Computed values

1. Mo2BC (Cmcm): r2SCAN energy above the hull (EAH) 63 meV/atom, E_coh 6.55 eV atom⁻¹, DOS at the Fermi level 0.36 per eV per atom, bare linear specific-heat coefficient γb 3.44 mJ/(mol K²), D_calc 8.63 g cm⁻³ [experimental value: Sommerfeld coefficient = 8.48 mJ/(mol K²) (complex orthorhombic, nominal composition), density = 8.74 g/cm³ (from unit cell)]
2. monoclinic Hf3Pd7 (C2/m): r2SCAN energy above the hull (EAH) 52 meV/atom, E_coh 5.57 eV atom⁻¹, DOS at the Fermi level 0.49 per eV per atom, bare linear specific-heat coefficient γb 11.5 mJ/(mol K²), D_calc 13.06 g cm⁻³, spin-orbit-corrected formation energy per atom -0.796 eV atom⁻¹
3. ScZrRuFe (F-43m), (110) surface, 6.7 Å film: PBEsol+DMFT electronic heat capacity coefficient 49.32 mJ/(mol K²)
4. inverse spinel Mn2NiO4 (Imma): r2SCAN+U vibrational contribution to the entropy at 50 K 4.2 J/(mol K), vibrational contribution to the entropy at 100 K 22.4 J/(mol K), vibrational contribution to the entropy at 200 K 72.1 J/(mol K), vibrational contribution to the entropy at 298 K 119.0 J/(mol K), vibrational contribution to the entropy at 600 K 224.0 J/(mol K), vibrational contribution to the entropy at 1000 K 308.7 J/(mol K)
5. ErCo2Ge2 (I4/mmm): r2SCAN energy above the hull (EAH) 0.0 meV/atom, DOS at the Fermi level 0.47 per eV per atom, bare linear specific-heat coefficient γb 5.60 mJ/(mol K²), D_calc 9.24 g cm⁻³, total mag. moment w/o 4f contribution 0.00 μB per formula unit
6. cubic ordered Ba0.25Sr0.75Au (Im-3m): r2SCAN energy above the hull (EAH) 58 meV/atom, E_coh 3.39 eV atom⁻¹, DOS at the Fermi level 0.69 per eV per atom, bare linear specific-heat coefficient γb 3.24 mJ/(mol K²), D_calc 8.62 g cm⁻³, spin-orbit-corrected formation energy per atom -0.744 eV atom⁻¹
7. tetragonal Ag2AuGa (P4/mmm): r2SCAN energy above the hull (EAH) 73 meV/atom, E_coh 3.04 eV atom⁻¹, DOS at the Fermi level 0.30 per eV per atom, bare linear specific-heat coefficient γb 2.80 mJ/(mol K²), D_calc 11.78 g cm⁻³, spin-orbit-corrected formation energy per atom -0.044 eV atom⁻¹
8. LiAlSe2 (Pna21): r2SCAN vibrational contribution to the entropy at 50 K 14.4 J/(mol K), vibrational contribution to the entropy at 100 K 39.6 J/(mol K), vibrational contribution to the entropy at 200 K 84.0 J/(mol K), vibrational contribution to the entropy at 298 K 117.2 J/(mol K), vibrational contribution to the entropy at 600 K 182.8 J/(mol K), vibrational contribution to the entropy at 1000 K 232.4 J/(mol K)
9. MgLa2CoAg (P4/mmm): PBEsol+DMFT electronic heat capacity coefficient 7.645 mJ/(mol K²)
10. orthorhombic Ga6Ru5 (Immm): r2SCAN energy above the hull (EAH) 56 meV/atom, E_coh 4.71 eV atom⁻¹, DOS at the Fermi level 0.64 per eV per atom, bare linear specific-heat coefficient γb 16.5 mJ/(mol K²), D_calc 9.70 g cm⁻³
11. orthorhombic AlHf3Ru4 (Pmmm): r2SCAN energy above the hull (EAH) 9 meV/atom, E_coh 6.82 eV atom⁻¹, DOS at the Fermi level 0.26 per eV per atom, bare linear specific-heat coefficient γb 4.96 mJ/(mol K²), D_calc 12.55 g cm⁻³, spin-orbit-corrected formation energy per atom -0.848 eV atom⁻¹
12. AgInSeS (I212121), temperature: 300: PET-MAD, anharmonic (SCPH), at 300 K, on a structure that the potential relaxed and DFT didn't SCPH atomic volume at 300 K using a machine learning interatomic potential 26.29 Å^3/atom, lattice vibrational entropy at T = 300 K (SCPH, ML force field) 164.8 J/(mol K)